Computed values

NiTlTe in No. 12 was studied in r2SCAN, where its volume of the unit cell equals 300.4 Å³ and its number of atoms in the cell equals 12.
ordered Ba0.5Sr0.5AgO2 in No. 123 was studied in r2SCAN, where its unit cell volume (8 atoms) equals 126.2 Å³ and its volume per atom equals 15.77 Å³.
Within PET-OMat-S (machine-learned potential), A15 Nb3Ge in Pm-3n is found to have a volume of the unit cell (Z = 2) of 138.3 Å³ and a volume per atom of 17.29 Å³.
CsVAs2 in No. 227 was studied in LDA, where its unit cell volume equals 1109 Å³ and its number of atoms in the cell equals 32.
D03 Fe3Ga was studied in PBEsol, where its cell volume V equals 185.0 Å³, its number of formula units Z equals 4 and its volume per atom equals 11.56 Å³.
Within r2SCAN, Sr7CaYFe in No. 166 is found to have a volume of the conventional unit cell (hexagonal axes) of 2920 Å³ and a number of atoms in the cell of 60.
Within r2SCAN, CoNiAs in Amm2 is found to have a conventional cell volume of 219.6 Å³ and a number of atoms in the cell of 18.
Mg(SO3F)2·4H2O in No. 12 was studied in r2SCAN+rVV10, where its unit cell volume (Z = 2) equals 442.5 Å³.